Simulation summary

TaNi5 [P4/mmm] by PBEsol+SOC => theoretical band gap 0.00 eV
LiCuAl2Se2S2 [C2], 1 + 1 superlattice by HSE06 => theoretical band gap 3.36 eV
Ba2UPuO6 [I4/m] by HSE06 => theoretical band gap 2.35 eV
Nd8V7SiO32 [I222] by HSE06 (remark: 4f levels left out) => theoretical band gap 1.09 eV
NiMn5S8 [F-43m] by HSE06 => theoretical band gap 0.00 eV
Mn2ZnAs2 [P-3m1] by B3LYP => theoretical band gap 1.49 eV
C14H6Ag2N2O10U [P-1] by HSE06 => theoretical band gap 3.49 eV
SrLa2Al2 [Cmmm] by HSE06 => theoretical band gap 0.00 eV
MgNi [P4/mmm] by SCAN => theoretical band gap 0.00 eV
Li2Cr2O7 [C2/c] by HSE06 => theoretical band gap 3.81 eV
CsLu2CuS4 [Cmcm] by HSE06 => theoretical band gap 2.13 eV
InS [C2/m] by r2SCAN+rVV10 => theoretical band gap 1.16 eV; vs measured: InS (β, orthorhombic, Pnnm): band gap 2.07 eV (indirect)